[r²SCAN+rVV10] rutile IrO2(110)/CaFe2O4-type SrIn2O4(001) interface: minimum interfacial distance = 1.90 Å, interface dipole potential step ΔV = 1.68 eV
[HSE06] HfTeSe in P3m1: calculated VBM–CBM gap = 0.30 eV
[HSE06] Mg2SrRb3F9 in P-3m1: calculated VBM–CBM gap = 8.93 eV
[r²SCAN+rVV10 with HSE06 band edges] 2D heterostructure PtSeS/In2Se3-tet: conduction-band offset (PtSeS minus In2Se3-tet) = -0.558 eV